Calculated properties

Q: What does LDA give for chromium sulfide (CrS2) [Pa-3] (remark: doubtful: it includes the strain energy of another functional's geometry)?
A: The energy difference ΔE with respect to the octahedral 1T phase is -9.52 meV/atom.